monoclinic TiIrO₄ (P2₁/c, monoclinic) | DFT-r2SCAN | theoretical density: 8.07 g/cm³ | signed distance to the hull of all other phases (positive above): 13 meV/atom | cohesive energy Ec: 5.99 eV/atom | DOS at the Fermi level: 0.25 per eV per atom
tetragonal YFe₂Co₂ (I4/mmm, tetragonal) | DFT-r2SCAN | theoretical density: 7.00 g/cm³
trigonal Ga₄Si₂As₂TeSe₃ (P3m1, trigonal) | vdW-DF3-opt2 | theoretical density: 4.71 g/cm³ | signed distance to the hull of all other phases (positive above): 33 meV/atom
monoclinic InTiO₃ (P2₁/c, monoclinic) | r2SCAN+U | theoretical density: 5.14 g/cm³ | signed distance to the hull of all other phases (positive above): 126 meV/atom
monoclinic Dy₂WO₆ (C2/c, monoclinic) | DFT-r2SCAN | theoretical density: 8.84 g/cm³ | signed distance to the hull of all other phases (positive above): 14 meV/atom
Al₀.₆₈Ti₀.₂₅Hf₀.₀₇Ox glass | r2SCAN+rVV10 (remark: a learned potential made the glass) | density (d): 3.974 g/cm³ | Young modulus: 156.910 GPa | average coordination number of the cations: 5.031 | mean nearest-neighbour bond distance: 1.875 Å | formation energy relative to the pure elements: -3.278 eV/atom
monoclinic UCuSb₂ (P2₁/m, monoclinic) | DFT-r2SCAN | theoretical density: 9.68 g/cm³
monoclinic Rb₇Mn₂I₁₁ (C2/c, monoclinic) | r2SCAN+U | theoretical density: 3.58 g/cm³ | signed distance to the hull of all other phases (positive above): 31 meV/atom
tetragonal MnFe₅Al₂ (P4̄m2, tetragonal) | DFT-r2SCAN | theoretical density: 6.44 g/cm³ | signed distance to the hull of all other phases (positive above): 119 meV/atom | cohesive energy Ec: 4.29 eV/atom | DOS at the Fermi level: 0.71 per eV per atom
Mo5As4 (I4/m) | DFT-r2SCAN | theoretical density: 8.49 g/cm³ | signed distance to the hull of all other phases (positive above): -74 meV/atom | cohesive energy Ec: 4.72 eV/atom | DOS at the Fermi level: 0.41 per eV per atom
triclinic Cu₂C₄N₂H₄IBr (P1, triclinic) | HSE06+D3 | theoretical density: 3.308 g/cm³ | average distance from each atom to its closest neighbor: 1.468 Å | lattice parameter a: 4.061 Å | lattice parameter b: 7.058 Å | cell length c: 7.993 Å | mean interatomic distance between bromine and its 3 nearest neighbouring atoms: 2.513 Å
La2SiO4Te (Pbcm) | r2SCAN+rVV10 | theoretical density: 6.19 g/cm³ | signed distance to the hull of all other phases (positive above): -40 meV/atom | cohesive energy Ec: 6.69 eV/atom
tetragonal SrZr₅SbN₃ (I4̄m2, tetragonal) | DFT-r2SCAN | theoretical density: 6.33 g/cm³ | cohesive energy Ec: 6.14 eV/atom | DOS at the Fermi level: 0.486 per eV per atom
ScZrNiCu (Amm2) | DFT-r2SCAN (remark: elastically unstable) | theoretical density: 6.34 g/cm³
C-type GaP3O9 (Cc) | DFT-r2SCAN | theoretical density: 3.31 g/cm³ | signed distance to the hull of all other phases (positive above): -79 meV/atom | cohesive energy Ec: 5.25 eV/atom
tetragonal CaZrMn₄Si₄ (P4/mmm, tetragonal) | DFT-r2SCAN | theoretical density: 5.03 g/cm³ | signed distance to the hull of all other phases (positive above): 44 meV/atom | cohesive energy Ec: 4.45 eV/atom | DOS at the Fermi level: 0.36 per eV per atom
monoclinic SnNbF₆ (P2₁/c, monoclinic) | r2SCAN+rVV10 | theoretical density: 4.72 g/cm³ | signed distance to the hull of all other phases (positive above): 53 meV/atom | cohesive energy Ec: 4.89 eV/atom
α-lanthanum metaborate | r2SCAN+rVV10 | theoretical density: 4.25 g/cm³ | signed distance to the hull of all other phases (positive above): 20 meV/atom | cohesive energy Ec: 7.04 eV/atom; vs observed: density = 4.219 g/cm³ (single crystal, calculated from X-ray cell)
Hf-Zr-O-N glass (cation ratio Hf:Zr = 59:41, N/(N+O) = 0.39) | r2SCAN+rVV10 (remark: a learned potential made the glass) | density (d): 8.080 g/cm³ | Young modulus: 157.822 GPa | average coordination number of the cations: 6.018 | mean nearest-neighbour bond distance: 2.143 Å | formation energy relative to the pure elements: -2.871 eV/atom
hexagonal Ba₉Fe₃N₁₀ (P6₃/m, hexagonal) | DFT-r2SCAN | theoretical density: 5.52 g/cm³ | cohesive energy Ec: 4.36 eV/atom
cubic ScCu₂₄Al₇ (Fm3̄m, cubic) | DFT-r2SCAN | theoretical density: 7.42 g/cm³ | signed distance to the hull of all other phases (positive above): 45 meV/atom | cohesive energy Ec: 4.00 eV/atom | DOS at the Fermi level: 0.28 per eV per atom
V2Mn4Al3 (P-3m1) | DFT-r2SCAN | theoretical density: 5.32 g/cm³ | signed distance to the hull of all other phases (positive above): 15 meV/atom | cohesive energy Ec: 4.01 eV/atom | DOS at the Fermi level: 0.44 per eV per atom
Al₀.₅₂Hf₀.₂₄Zr₀.₁₆Ti₀.₀₈Ox glass | r2SCAN+rVV10 (remark: a learned potential made the glass) | mass per unit volume: 5.33 g/cm³
monoclinic Ag₂CrO₂(PO₄) (C2/m, monoclinic) | r2SCAN+U | theoretical density: 5.37 g/cm³
tetragonal Na₃VO₄ (sodium orthovanadate) (I4̄2m, tetragonal) | DFT-r2SCAN | theoretical density: 2.61 g/cm³ | signed distance to the hull of all other phases (positive above): 22 meV/atom | cohesive energy Ec: 4.73 eV/atom; vs observed: Na3VO4 (cubic): density = 2.722 g/cm³
Ta3Ge (I-4) | DFT-r2SCAN | theoretical density: 14.82 g/cm³ | signed distance to the hull of all other phases (positive above): 19 meV/atom | cohesive energy Ec: 7.20 eV/atom | DOS at the Fermi level: 0.62 per eV per atom; vs observed: density = 14.83 g/cm³ (Fe3P type, X-ray density, X-ray powder diffraction)
CaZrAs (P4/nmm) | DFT-r2SCAN | theoretical density: 4.88 g/cm³ | cohesive energy Ec: 4.62 eV/atom | DOS at the Fermi level: 0.238 per eV per atom
RhSb2 (P21/c) | DFT-r2SCAN | theoretical density: 8.64 g/cm³ | signed distance to the hull of all other phases (positive above): -35 meV/atom | cohesive energy Ec: 3.99 eV/atom; vs observed: density = 8.867 g/cm³ (arsenopyrite, 298 K)
hexagonal Ba₃SnN (P6₃/mmc, hexagonal) | DFT-r2SCAN | theoretical density: 5.21 g/cm³ | signed distance to the hull of all other phases (positive above): 12 meV/atom | cohesive energy Ec: 3.55 eV/atom | DOS at the Fermi level: 0.62 per eV per atom
hexagonal HgGa₂Te₂ (P6̄m2, hexagonal) | r2SCAN+rVV10 | theoretical density: 6.32 g/cm³ | cohesive energy Ec: 2.64 eV/atom
amorphous As20Sb20Se60 | r2SCAN+rVV10 (remark: a learned potential made the glass) | density (d): 4.850 g/cm³ | Young modulus: 17.5 GPa | CN_avg: 2.47 | mean nearest-neighbour bond distance: 2.538 Å | formation energy relative to the pure elements: -0.109 eV/atom
trigonal CaMnRuO₆ (P312, trigonal) | r2SCAN+U | theoretical density: 4.45 g/cm³